Calculated properties

Within r²SCAN with the coupling to phonons, Ti4N3 (space group Cmmm) (spin-orbit: if heavy) is found to have a r2SCAN electronic specific heat coefficient γ, including any spin-orbit correction of 12.49 mJ/(mol K²).
Within r²SCAN with the coupling to phonons, the magnesium scandium sulfide MgSc₂S₃ (space group P3̄m1) is found to have a r2SCAN electronic specific heat coefficient γ, including any spin-orbit correction of 9.71 mJ/(mol K²).
Within Eliashberg theory (on r²SCAN's linear response, with PBEsol's spin-orbit correction), Ca2ScPt7P3 (space group I-4m2) is found to have a r2SCAN electronic specific heat coefficient γ, including any spin-orbit correction of 12.19 mJ/(mol K²), an anisotropic Eliashberg Tc (r2SCAN, with any spin-orbit correction) of 0.0 K, an electron-phonon coupling constant λ of 0.32, an isotropic Migdal–Eliashberg critical temperature of 0.0 K, a λ⟨ω²⟩ (r2SCAN, with any SOC correction) of 137 meV² and an ω_log (r2SCAN, with any SOC correction) of 14.1 meV.
intermetallic Sr₂In (space group Pnma) (spin-orbit: if heavy) was studied in r²SCAN with the coupling to phonons, where its r2SCAN electronic specific heat coefficient γ, including any spin-orbit correction equals 8.57 mJ/(mol K²).
PtTe2 (space group P-3m1) was studied in Eliashberg theory (on r²SCAN's linear response, with PBEsol's spin-orbit correction), where its r2SCAN electronic specific heat coefficient γ, including any spin-orbit correction equals 3.67 mJ/(mol K²), its anisotropic Eliashberg Tc (r2SCAN, with any spin-orbit correction) equals 0.0 K, its electron-phonon coupling constant λ equals 0.35, its Tc (iso. Eliashberg, r2SCAN, incl. any SOC correction) equals 0.0 K, its λ⟨ω²⟩ (r2SCAN, with any SOC correction) equals 65 meV² and its ω_log (r2SCAN, with any SOC correction) equals 11.0 meV.
intermetallic Ba₆Ag₂Zn (space group Fmmm) was studied in r²SCAN with the coupling to phonons, where its r2SCAN electronic specific heat coefficient γ, including any spin-orbit correction equals 27.79 mJ/(mol K²).
Pt₂S₃ (platinum sesquisulfide) (space group R3̄m) was studied in Eliashberg theory (on r²SCAN's linear response, with PBEsol's spin-orbit correction), where its r2SCAN electronic specific heat coefficient γ, including any spin-orbit correction equals 3.22 mJ/(mol K²), its anisotropic Eliashberg Tc (r2SCAN, with any spin-orbit correction) equals 0.2 K, its λep (r2SCAN, with any SOC correction) equals 0.39, its Tc (iso. Eliashberg, r2SCAN, incl. any SOC correction) equals 0.2 K, its defect-free London length λL calculated with r2SCAN, including the spin-orbit correction if any equals 92 nm and its r2SCAN superconducting coherence length in the clean limit, including any spin-orbit correction equals 2225 nm.